| crystal | space group | functional | volume [Å³ per atom] |
|---|---|---|---|
| orthorhombic NiAl2Si (nickel aluminum silicide) | Pnma, No. 62 | DFT-r2SCAN | 14 |